DFT results

rock-salt InN (space group Fm-3m); DFT-LDA; cell volume V: 97.75 Å³; number of atoms in the cell: 8; volume per atom: 12.22 Å³